DFT results

r2SCAN+U run on CuSeO4 (P-1) finished: average net Bader charge per Cu atom = 1.31 e, average net Bader charge per Se atom = 2.99 e, average net Bader charge per O atom = -1.07 e
r2SCAN run on BaVF6 (R-3) finished: largest on-site spin moment = 0.960 μB
r2SCAN+rVV10 run on hexagonal Mo₂GaC(0001)/4H SiC(0001)A junction finished: minimum interfacial distance = 2.26 Å, dipole-induced potential shift at the interface = 1.19 eV
r2SCAN run on Sc₄Sn₂CN (#164) (remark: metallic, and in good metals electrons carry most of the heat) finished: electronic thermal conductivity from the Wiedemann–Franz law at 300 K = 31 W/(m·K), ratio of bulk modulus to shear modulus = 1.46, longitudinal acoustic velocity = 6.29 km/s, transverse wave speed c_T = 3.77 km/s, average acoustic velocity = 4.17 km/s, θ_D = 477 K, minimum phonon thermal conductivity = 1.1 W/(m·K)